Computed values

Calculations on orthorhombic IrY3 (Pnma) with r2SCAN yield a total magnetization per formula unit of 0.00 Bohr magnetons. With r2SCAN+rVV10, we obtain for rhombohedral In14HgSe14 (R3) a net moment of 0.00 μB/formula unit. Calculations on orthorhombic TaZr3B6 (Amm2) with PBE yield a magnetic moment of 0.00 μB per formula unit. Calculations on hexagonal Hf2S (P63/mmc) with r2SCAN yield a total spin moment of 0.00 μB/formula unit. Calculations on inverse trirutile WCr2O6 with HSE06 yield a total spin moment per formula unit of 0.00 μB. Calculations on tetragonal Be5Pd2Rh4 (I4mm) with r2SCAN yield a magnetic moment of 0.00 μB/formula unit. With r2SCAN, we obtain for monoclinic Zn24S23 (Pm) a magnetic moment per formula unit of 0.00 μB. Calculations on rhombohedral Rb2GaI6O18 (R-3) with r2SCAN yield a magnetic moment per formula unit of 0.83 μB. Calculations on monoclinic CrCoSr2O6 (Cm) with r2SCAN+U yield a magnetic moment of 0.00 μB per formula unit. With rev-vdW-DF2, we obtain for rhombohedral NbTiVS6 (R3) (remark: another spin order may be lower) a magnetic moment per formula unit of 1.07 μB. With r2SCAN, we obtain for Ag2CdO4 (I41/amd) a magnetic moment of 0.00 μB/formula unit. Calculations on tetragonal CaGe3 (I4/mmm) with r2SCAN yield a magnetic moment of 0.00 μB per formula unit. With PBEsol, we obtain for CsNdNi4As4 (C2/m) (remark: another spin order may be lower) a magnetic moment of 3.58 μB/formula unit. Calculations on TiH (Cccm) with PBEsol yield a net magnetisation of 0.00 μB per formula unit. With r2SCAN, we obtain for cubic PtRa (Fm-3m) a total magnetic moment of 0.00 μB per formula unit. Calculations on triclinic C12H12Cl4CuN2 (P-1) with N12 (remark: other calculations of this phase find no net moment) yield a net moment of 1.00 μB/formula unit. Calculations on rhombohedral SnMnO3 (R3c) with r2SCAN+U yield a net magnetic moment of 0.00 μB per formula unit. Calculations on tetragonal HgCuLiCl4 (I-4) with r2SCAN yield a magnetic moment of 0.00 μB per formula unit. With r2SCAN, we obtain for Li3SrGaSe4 (Pca21) a total magnetic moment of 0.00 μB per formula unit. Calculations on monoclinic Bi4RbSe7 (C2/m) with r2SCAN yield a magnetic moment per formula unit of 0.00 μB. With r2SCAN+rVV10, we obtain for B1 LaN a magnetic moment per formula unit of 0.00 μB. With r2SCAN, we obtain for cubic Ir6Ba5O18 (Im-3) a net magnetic moment of 0.00 μB/formula unit. Calculations on tetragonal SnSrN2 (I-42d) with r2SCAN yield a net magnetic moment of 0.00 μB/formula unit. Calculations on orthorhombic PdCa3 (Cmcm) with PBEsol yield a net magnetic moment of 0.00 μB/formula unit. With r2SCAN+U, we obtain for CoScAc2O6 (Fm-3m) a magnetic moment per formula unit of 0.00 μB. Calculations on rhombohedral Mn2BiScO6 (R3) with PBEsol yield a net magnetisation of 2.00 μB per formula unit. With HSE06, we obtain for CsHg2Cl3 (P4/mmm) a magnetic moment per formula unit of 0.00 μB. Calculations on monoclinic In2TlCl3 (C2/m) with vdW-DF-cx yield a total spin moment of 0.00 μB per formula unit. With r2SCAN, we obtain for cubic SnFeNb (F-43m) a total magnetic moment per formula unit of 1.00 μB. With r2SCAN, we obtain for hexagonal CuCo3Mo2 (P-6m2) (remark: doubtful: two programs disagree under PBEsol; another spin order may be lower) a net magnetic moment of 4.06 μB/formula unit. With r2SCAN, we obtain for Mg2Zr5N8 (Immm) a total magnetic moment of 0.00 μB per formula unit. Calculations on A15 Mo3Ge with r2SCAN yield a total magnetic moment of 0.00 μB per formula unit.